| formula | symmetry | theory | result |
|---|---|---|---|
| Sr2ZnI6 | P-1 | r²SCAN | unit cell volume 819.0 Å³; number of atoms in the cell 18 |
| CeAgCd2 | Pm-3m | GGA-PBEsol | unit cell volume (Z = 4) 357.0 Å³ |
| YSc2As3 | Immm | r²SCAN | unit cell volume (12 atoms) 263.5 Å³; volume per atom 21.96 Å³ |
| Y2Au2Sn | P4_2/mnm | r²SCAN | unit cell volume (20 atoms) 467.0 Å³ |
| Li3Pb2 | I4/mmm | r²SCAN | unit cell volume (Z = 2) 211.0 Å³ |
| Ni2PtAu9 | C2/m | EAM (force field) | unit cell volume (24 atoms) 380.9 Å³ |
| KAlSeTe | I212121 | LDA | unit cell volume (Z = 4) 488.1 Å³ |
| CaH4O2BrCl | Cm | MACE-MPA-0 (machine-learned potential) | unit cell volume 332.3 Å³; number of atoms in the cell 18 |
| BaNi4O8 | R-3m | r2SCAN+U | unit cell volume (hexagonal axes) 532.4 Å³; number of formula units Z 3 |
| ordered Ga0.5Al0.5P | R3m | LDA | unit cell volume (hexagonal axes, 24 atoms) 476.7 Å³; volume per atom 19.86 Å³ |
| rhombohedral cesium germanium bromide | R3m | HSE | unit cell volume (hexagonal axes, Z = 3) 568.8 Å³; volume per atom 37.92 Å³ |
| Hf4NiSi | I422 | optB88-vdW | unit cell volume (12 atoms) 219.5 Å³ |
| TaWAu8 | Cmmm | PET-OMAD-S (machine-learned potential) | unit cell volume (Z = 2) 334.2 Å³ |
| FeV2Se5 | P-1 | r2SCAN+rVV10 | unit cell volume (16 atoms) 316.0 Å³; volume per atom 19.75 Å³ |
| TiMoInC | P63mc | PET-OMat-S (machine-learned potential) | unit cell volume (8 atoms) 118.6 Å³ |
| Ag3AlGa2Se6 | C2 | r²SCAN | unit cell volume (24 atoms) 593.9 Å³ |